Simulation summary

Hf2Lu3Cs3S10 (No. 8)
functional: r²SCAN, of the electrons alone, at long wavelengths
double refraction: 0.385
real part of the refractive index: 2.177

BaLi2As2 (No. 139)
functional: r²SCAN+rVV10
ρ: 4.60 g/cc
energy relative to competing phases: -38 meV/atom
atomisation energy per atom: 3.36 eV atom⁻¹

Al(OH)3 (P212121)
functional: DFT-r2SCAN
ρ: 2.77 g/cc
energy relative to competing phases: -6 meV/atom
atomisation energy per atom: 4.61 eV atom⁻¹
measured: Al(OH)3 (P21/c): cohesive energy = 716.42 kcal/mol, or 4.4381 eV per atom (enthalpy of atomisation at 298.15 K); Al(OH)3 (phase not stated): density = 2.42 g/cm³ (298 K, monoclinic)

Pt2CuAl4 (R-3m)
functional: DFT-r2SCAN
lowest plasma energy Ep over electric-field directions: 6.74 eV
solar absorptance αs (flat surface): 27 %
−Re(ε)/Im(ε) at a wavelength of 633 nm: 2.61
spectral reflectance at 633 nm: 81 %
visible light transmission (VLT) at 10 nm film thickness: 65 %